When a-AlHfSiOx (Al:Hf:Si = 55:35:10) is calculated with r2SCAN+rVV10 (remark: a learned potential made the glass), the harmonic specific heat at 500 K is 0.535 J/g·K and the harmonic specific heat at 600 K is 0.560 J/g·K. When NiLa4Ge3 in Pmm2, orthorhombic is calculated with r²SCAN, the minimum Ni–Ge interatomic distance is 2.49 angstrom, the minimum Ge–Ge interatomic distance is 2.70 angstrom, the minimum La–Ni interatomic distance is 3.10 angstrom and the minimum La–Ge interatomic distance is 3.13 angstrom. When Ni5Se6O16H2Cl4 in C2/c, monoclinic is calculated with r2SCAN+U shifted to the HSE06 gap, the n (λ = 589 nm, E at 8° to c) is 1.80, the refractive index at 589 nm nearly normal to the bc plane is 1.91 and the real part of the refractive index for E ∥ b at 589 nm is 1.92. We ran HSE on Cd3Pt4Zn in I4/mmm (remark: without LO-TO splitting) and found that its highest optical phonon frequency at Γ is 187 cm⁻¹. We ran HSE on a gallium antisite on the nitrogen site (GaN) in β-gallium(III) nitride (remark: further charges may be stable) and found that its (2+/+) charge transition level above the VBM is 1.39 eV, its (2+/+) charge transition level below the CBM is 1.61 eV, its (+/0) charge transition level above the VBM is 2.14 eV and its donor ionization energy (+/0) is 0.87 eV. We ran r2SCAN with HSE06 band edges on a potassium vacancy defect (VK) in Ruddlesden-Popper Zn2K3F7 (site 4e at 0 0 0.18) (remark: further charges may be stable) and found that its unpaired electron count at charge 0 is 1 and its unpaired electron count at charge -1 is 0.00. When MoW2Te4Se2 in P3m1, trigonal is calculated with HSE06 + SOC, the σ_a/τ (undoped, 300 K) is 0.0018 ×10¹⁸ per Ω m s, the σ_a/τ (undoped, 600 K) is 0.15 ×10¹⁸ per Ω m s and the σ_a/τ (undoped, 900 K) is 0.78 ×10¹⁸ per Ω m s. We ran r2SCAN+rVV10 on a-Ge–Sb–S (30 at.% Ge, 21 at.% Sb and 49 at.% S) (remark: a learned potential made the glass) and found that its harmonic specific heat at 500 K is 0.383 J/g·K and its harmonic specific heat at 600 K is 0.387 J/g·K. When TcCs2IBr5 in I4mm, tetragonal is calculated with r2SCAN+rVV10, the Néel temperature is 20 K, the T_ord (mean field) is 29 K, the asymptotic Curie temperature is -50 K, the magnon energy bandwidth is 6.8 meV, the maximum magnon velocity is 5.5 km/s and the slowest magnon speed is 2.7 km/s. We ran SevenNet-0 (machine-learned potential) on VWSi2C4 in P3m1, trigonal (remark: without LO-TO splitting) and found that its highest optical phonon frequency at Γ is 797 cm⁻¹. We ran r2SCAN+rVV10 on SnSiS3 in P21/c, monoclinic and found that its effective hole mass parallel to b is 0.55 m_0, its effective hole mass 4° away from the [10−1] direction is 1.2 m_0 and its hole effective mass along [101] is 4.5 m_0. When Nd4AsTe3 in C2/m, monoclinic is calculated with r2SCAN+rVV10, the intermediate principal plasma energy normalized to the largest is 0.90, the solar absorptivity of a planar surface is 57 %, the plasmonic figure of merit −ε′/ε″ at 800 nm is 0.61, the reflectance R at λ = 800 nm is 52 % and the reflectance difference between polarizations at 800 nm is 13 points.